tetragonal Sb2S2Te (I4/mmm, tetragonal)
functional: PBEsol
cell volume V (Z = 2): 244.7 Å³

tetragonal MnFeB2 (I4_1md, tetragonal)
functional: r2SCAN
cell volume V: 131.7 Å³
number of atoms in the cell: 16

hcp Hf
functional: PBE
cell volume: 44.85 Å³
number of atoms in the cell: 2

orthorhombic NbRe (Cmmm, orthorhombic)
functional: PET-OMat-S (machine-learned potential)
volume of the conventional unit cell (Z = 2): 65.89 Å³

monoclinic Li2CdGeS3Se (Cm, monoclinic)
functional: PET-OMat-S (machine-learned potential)
unit cell volume (Z = 2): 360.6 Å³
volume per atom: 22.53 Å³

rhombohedral K4SSe (R-3m, rhombohedral)
functional: r2SCAN
unit cell volume (hexagonal axes): 644.9 Å³
number of formula units Z: 3
volume per atom: 35.83 Å³

orthorhombic ScRh4Si2 (Pnma, orthorhombic)
functional: r2SCAN
unit cell volume: 393.4 Å³
number of atoms in the cell: 28
volume per atom: 14.05 Å³

CrO2 (Pnma)
functional: r2SCAN
volume of the unit cell: 124.0 Å³
number of formula units Z: 4